DFT results

| formula | symmetry | theory | result |
|---|---|---|---|
| Nb₅Mo | Cmmm | HSE | unit-cell volume 208.5 Å³; number of atoms in the cell 12 |
| TlCo₂SbO₆ | C2/m | r2SCAN+rVV10 | unit-cell volume (Z = 2) 289.2 Å³ |
| BeZn₃TeS₃ | R3m | LDA+U | unit-cell volume (hexagonal axes, Z = 3) 448.7 Å³ |
| Ge4Se3S | Pmn21 | r2SCAN+rVV10 | unit-cell volume 356.3 Å³; number of atoms in the cell 16 |